DFT results

At the r²SCAN+U level, FeSiP3O11 (R-3c) (at a temperature of 600 K) shows a lattice contribution to the thermal conductivity of 2.3 W/m·K, an isotopically pure lattice thermal conductivity of 2.3 W/m·K, a polycrystalline lattice thermal conductivity (100 nm grain size) of 2.1 W/m·K, a lattice component of thermal diffusivity of 0.81 mm²/s, a CV/V of 2.83 MJ/(m³ K) and a heat-capacity-weighted relative anharmonic linewidth (% of phonon frequency) of 3.6. According to HSE06, AmKS2 (R-3m) has a calculated Eg^dir of 2.14 eV. At the r²SCAN level, GaAl4Mn2Ge (P-3m1) (SL with (m, n) = (2, 2)) (remark: doubtful) shows an E_f of -0.08 eV atom⁻¹. At the r²SCAN+rVV10 shifted to the HSE06 gap level, C20H28Br2N8 (P-1) shows a long-wavelength refractive index of 1.77, an electronic contribution to the dielectric constant of 3.12, an index of refraction n for 589 nm light of 1.81, a long-wavelength birefringence of 0.342, a Δn at 589 nm of 0.404 and a V-number of 20. At the HSE06+SOC level, mobile electrons in WMgPb2O6 (Fm-3m) shows an absolute Seebeck coefficient S(T = 900 K) at doping level N = 1e+18 cm⁻³ of -769 μV/K, an absolute Seebeck coefficient S(T = 900 K) at doping level N = 1e+19 cm⁻³ of -571 μV/K, an absolute Seebeck coefficient S(T = 900 K) at doping level N = 1e+20 cm⁻³ of -375 μV/K and an absolute Seebeck coefficient S(T = 900 K) at doping level N = 1e+21 cm⁻³ of -194 μV/K. At the r²SCAN level, Al5ZnTi6 (Cmmm) shows a 3d-projected local density of states at the Fermi level per eV per titanium atom of 0.71, a 3d-projected local density of states at the Fermi level per eV per zinc atom of 0.017 and a 3p-projected local density of states at the Fermi level per eV per aluminum atom of 0.16. According to r²SCAN with HSE06 band edges, interstitial H in CaGeO3 perovskite (Pnma) (under the most favorable growth conditions for the defect) has a formation energy (charge +1, Fermi level at VBM) of -1.38 eV and a formation energy (charge 0, Fermi level at VBM) of 2.48 eV. At the isotropic Eliashberg theory in r²SCAN level, Hg3Dy2 (P21/m) shows an isotropic Eliashberg Tc of 0.3 K. At the r²SCAN level, SnVTiC (P-3m1) shows a mean interband ε″ (800–2500 nm) of 34. According to r²SCAN, MnCo8 (I4/mmm) has a number of 3d electrons per manganese atom in filled states of 5.8, a centroid of the occupied Mn 3d PDOS (EF = 0) of -2.38 eV, a number of 3d electrons per cobalt atom in filled states of 7.8 and a centroid of the occupied Co 3d PDOS (EF = 0) of -2.80 eV. According to r²SCAN+U, IrFe2Ba3O9 (P63mc) has a stiffness matrix element C11 of 223 GPa, a stiffness matrix element C12 of 86.4 GPa, a stiffness matrix element C13 of 68.9 GPa, a stiffness matrix element C33 of 242 GPa and a stiffness matrix element C44 of 47.3 GPa. According to HSE06, Li2B3O4N (Cmc21) has a calculated band-gap energy of 8.03 eV.